Calculated properties

When AlB2-type ScB2 in P6/mmm is calculated with r2SCAN+D3, the formation energy is -0.9 eV per atom. Experimentally, it has a formation enthalpy of -63.3 kcal/mol, or -0.915 eV/atom (298 K).
We ran r2SCAN on Au2Ti6ON in Fm-3m and found that its formation energy is -1.3 eV per atom.